Crystal & Space group & Functional & Result \\
\hline
AsAuGe & No. 5 & r2SCAN meta-GGA & phonon-induced slope of E$_g$(T) at 300 K without thermal expansion -0.28 meV/K; fixed-lattice el-ph contribution to ΔE$_g$(ZPR) -28 meV; phonon-induced band gap shift at 300 K (fixed lattice, including zero-point motion) -93 meV \\
CaMg$_5$S$_6$ & No. 12 & r2SCAN meta-GGA & slope of E$_g$(T) at T = 300 K -0.63 meV/K; band gap ZPR -227 meV; total bandgap shift (zero-point + thermal) at 300 K -330 meV; band gap shift ΔE$_g$ at 300 K relative to 0 K -103 meV; orientationally averaged clamped-ion permittivity 4.90 \\
stannite Cu$_2$GeHgS$_4$ & - & r2SCAN meta-GGA & phonon-induced slope of E$_g$(T) at 300 K without thermal expansion 0.02 meV/K; fixed-lattice el-ph contribution to ΔE$_g$(ZPR) -33 meV; phonon-induced band gap shift at 300 K (fixed lattice, including zero-point motion) -17 meV \\
CuAu-I ordered In$_{0.5}$Ga$_{0.5}$As & - & r2SCAN meta-GGA & thermal expansion contribution to the band gap temperature coefficient at 300 K -0.13 meV/K; thermal-expansion term of the zero-point band-gap renormalisation -24 meV; implicit (lattice dilation) shift of E$_g$ at 300 K from its static-lattice value -49 meV \\